SnNb2O6 (space group C2/c, No. 15) by r2SCAN+rVV10 → unit cell volume (Z = 4) 462.6 Å³
HeTi8O16 (space group Cm) by r2SCAN → volume of the unit cell (50 atoms) 559.0 Å³, volume per atom 11.18 Å³
ordered Cd0.2Zn0.8S0.2Se0.8 (space group Imm2, No. 44) by PET-OMat-S (machine-learned potential) → volume of the conventional unit cell 481.8 Å³, number of atoms in the cell 20
L10 MnPd (space group P4/mmm) by PBEsol → unit cell volume 28.39 Å³, number of atoms in the cell 2, volume per atom 14.20 Å³
ordered Ge0.25Si0.75 (space group Fmm2, No. 42) by PBE → unit-cell volume (16 atoms) 357.7 Å³
Mg5Y (space group P2/m, No. 10) by MACE-MPA-0 (machine-learned potential) → conventional cell volume (6 atoms) 147.7 Å³
θ-Al2O3 by rigid-ion Morse (force field) → unit cell volume (20 atoms) 178.7 Å³, volume per atom 8.935 Å³
2H-WS2 by rev-vdW-DF2 → cell volume 108.0 Å³, number of atoms in the cell 6, volume per atom 18.01 Å³
LaRhGe2 (space group Cmcm, No. 63) by r2SCAN → unit cell volume (16 atoms) 330.9 Å³
SnPbSi2Ge4 (space group Pm, No. 6) by PBE → unit cell volume (Z = 1) 212.3 Å³
baddeleyite-type NbNO (space group P21/c) by PBE → volume of the unit cell 129.5 Å³, number of formula units Z 4
LiAlS2 (space group I-42d) by HSEsol → unit-cell volume (16 atoms) 311.4 Å³
Li7TaO6 (space group R3, No. 146) by PET-OMat-S+D3(BJ) (machine-learned potential) → volume of the conventional unit cell (hexagonal axes, 42 atoms) 379.2 Å³
ordered Cd0.5Zn0.5Te (space group R3m, No. 160) by PBE → conventional cell volume (hexagonal axes) 390.3 Å³, number of atoms in the cell 12, volume per atom 32.53 Å³
rocksalt GdAs by AM05 → unit cell volume 196.1 Å³, number of atoms in the cell 8, volume per atom 24.51 Å³
NbMo5 (space group Cmmm, No. 65) by PET-MAD-S 1.6 (machine-learned potential) → unit cell volume 193.5 Å³, number of formula units Z 2